First-principles data

compound	case	theory	lattice thermal conductivity (a) [W/(m K)]	lattice thermal conductivity (b) [W/(m K)]	lattice thermal conductivity (c) [W/(m K)]
wurtz-stannite MnCu₂SiS₄	at 300 K	DFT (r2SCAN)	4.6	4.0	5.0